Computed values

With r2SCAN, we obtain for a (100)-oriented surface of TaV4W [No. 216] (terminated by half a layer of Ta over 2 V) an electron work function of 3.92 eV. Calculations on the (100) surface of AgAl [P4/mmm] (7.1 Å film) with r2SCAN+SOC yield an electron work function of 3.85 eV. Calculations on a (100)-oriented surface of SrMg5Ga2 [No. 71] (terminated by SrMg5Ga2 over SrMg5Ga2) with r2SCAN yield an electron work function of 3.46 eV. With r2SCAN+SOC, we obtain for the (100) surface of SrRhBi [P21/m] (10.9 Å film) an electron work function of 2.95 eV.